Simulation summary

Formula & Symmetry & Method & Result \\
\hline
RbZn$_2$(BO$_3$)Cl$_2$ & R32 & r2SCAN & quadrupole coupling size (Zn) 2.36 MHz; highest NQR line (Zn) 0.708 MHz; field gradient Vzz (B) 2.55 ×10²¹ V/m²; field gradient's asymmetry (B) 0.00; quadrupole coupling size (B) 2.51 MHz; highest NQR line (B) 1.25 MHz \\
CoGa$_2$Se$_4$ (cobalt gallium selenide) & P$\bar{3}$m1 & r2SCAN+rVV10 & quadrupole coupling size (Ga) 23.4 MHz; highest NQR line (Ga) 11.7 MHz \\
LaCo$_2$SiC & Cmcm & r2SCAN & quadrupole coupling size (Co) 45.8 MHz; highest NQR line (Co) 9.68 MHz; field gradient Vzz (Si) 1.87 ×10²¹ V/m²; field gradient's asymmetry (Si) 0.22; field gradient Vzz (C) -2.93 ×10²¹ V/m²; field gradient's asymmetry (C) 0.36 \\
intermetallic ScCuZn$_{11}$ & C2/m & r2SCAN & quadrupole coupling size (Cu) 4.74 MHz; highest NQR line (Cu) 2.38 MHz \\